Task: estimate the DFT (r2SCAN) result for InAl₂ in C2/m.
Answer: unit cell volume 116.1 Å³, number of formula units Z 2 and volume per atom 19.35 Å³